Computed values

compound & symmetry & functional & result \\
\hline
MgCu$_6$S$_6$ & R$\bar{3}$m, #166 & r2SCAN meta-GGA & mean Bader charge on copper atoms 0.56 e; mean Bader charge on magnesium atoms 1.71 e; mean Bader charge on sulfur atoms -0.85 e \\
Tc$_3$Na$_2$O$_7$ & P$\bar{1}$, #2 & r2SCAN meta-GGA & mean Bader charge on sodium atoms 0.89 e; mean Bader charge on technetium atoms 1.94 e; mean Bader charge on oxygen atoms -1.09 e \\
InTiZrSc & P4/nmm, #129 & r2SCAN meta-GGA & mean Bader charge on scandium atoms 1.06 e; mean Bader charge on zirconium atoms -0.05 e; mean Bader charge on titanium atoms 0.59 e; mean Bader charge on indium atoms -1.60 e \\
Pd$_8$Se$_2$S & C2/m, #12 & r2SCAN meta-GGA & mean Bader charge on palladium atoms 0.07 e; mean Bader charge on selenium atoms -0.11 e; mean Bader charge on sulfur atoms -0.35 e \\